Calculated properties

r2SCAN meta-GGA predicts that VRhPdZn (space group P4mm) has a magnetic moment of 0.00 μB/formula unit.
r2SCAN meta-GGA gives YScIn$_{2}$ (space group Fm-3m) a magnetic moment of 0.00 μB/formula unit.
HSE06 hybrid DFT gives orthorhombic BaVS$_{3}$ (remark: other calculations of this phase find no net moment) a magnetic moment of 1.00 μB/formula unit.
HSE06 hybrid DFT predicts that Li$_{2}$MgTiO$_{4}$ (space group I-4m2) has a magnetic moment of 0.00 μB/formula unit.
r2SCAN+U predicts that Hg2Ni3TeO8 (space group C2/m) has a magnetic moment of 0.00 μB/formula unit.
r2SCAN meta-GGA gives CuTcO$_{4}$ (space group I4$_{1}$/a) a magnetic moment of 0.00 μB/formula unit.
r2SCAN meta-GGA predicts that Ti$_{2}$Ta$_{5}$Mo$_{2}$Hg$_{2}$B$_{16}$ (space group R-3m) has a magnetic moment of 0.00 μB/formula unit.
r2SCAN meta-GGA predicts that C15 GdFe$_{2}$ (space group Fd-3m) has a magnetic moment of 3.36 μB/formula unit.